Al3AgCe (I4mm, no. 107)
functional: r2SCAN
formation energy relative to the convex hull: 0.0 meV atom⁻¹
cohesive energy (E_coh): 3.95 eV atom⁻¹
Fermi-level density of states: 0.29 per eV per atom
unenhanced Sommerfeld coefficient γ: 3.45 mJ/(mol K²)
calculated density: 5.30 g/cc

Rh2LaB2N (I4/mmm, no. 139)
functional: PBEsol+DMFT
γel: 2.430 mJ/(mol K²)